Calculated properties

trigonal Mn2Ga2Si (P-3m1), collinear AFM, moments changing sign from one (11-20) plane to the next
functional: r2SCAN meta-GGA
remark: doubtful: it includes the strain energy of another functional's geometry
ΔE vs. FM start: 149.3 meV per Mn atom